Calculations on Pt4 Sb4 Ti1 Zr2 [I-42m, no. 121] with DFT-r2SCAN yield a mean atomic volume of 22.6 Å³ per atom. With DFT (LDA), we obtain for H2 I2 K4 S1 Se1 [Pm, no. 6] a mean atomic volume of 28.4 Å³ per atom. With DFT-r2SCAN, we obtain for wolframite-type NiMoO4 a mean atomic volume of 10.5 Å³ per atom. With MACE-MPA-0 (machine-learned potential), we obtain for C6 Cr1 Si2 W3 [P3m1, no. 156] a mean atomic volume of 11.5 Å³ per atom. Calculations on Au3 Ga1 Mg2 [P-3m1, no. 164] with DFT-r2SCAN yield a mean atomic volume of 17.2 Å³ per atom. With rev-vdW-DF2, we obtain for Pd3InSn2 [P4mm] a mean atomic volume of 19.0 Å³ per atom. With DFT-r2SCAN, we obtain for Bi1 Sc2 Se1 [R3m, no. 160] a mean atomic volume of 23.8 Å³ per atom. Calculations on O6 Ra2 Sn1 Zr1 [Fm-3m, no. 225] with PET-MAD-S 1.6 (machine-learned potential) yield a mean atomic volume of 15.3 Å³ per atom.